Formula & Functional & Calculated optical bandgap at the G0W0/BSE level [eV] & G0W0-BSE energy of the first direct exciton [eV] & Calculated E$_b$ of the optical-gap exciton [eV] \\
\hline
low-temperature La$_2$WO$_6$ & G0W0 with the Bethe-Salpeter equation (from r²SCAN) & 4.18 & 4.22 & 0.99 \\